Calculated properties

r2SCAN+rVV10 gives the 193Ir Mössbauer parameters of Ba4IrPt (C2/c, monoclinic) an Ir isomer shift relative to Ir metal of 2.97 mm/s.
DFT-r2SCAN predicts that the 193Ir Mössbauer parameters of BaIr2In8 (C2/m, monoclinic) has an Ir isomer shift relative to Ir metal of -0.69 mm/s.
DFT-r2SCAN predicts that the 193Ir Mössbauer parameters of CaIrAl2 (Cmcm, orthorhombic) has an Ir isomer shift relative to Ir metal of 1.31 mm/s.
DFT-r2SCAN predicts that the 193Ir Mössbauer parameters of Ti2RhIr (Cmmm, orthorhombic) has an Ir isomer shift relative to Ir metal of 1.55 mm/s.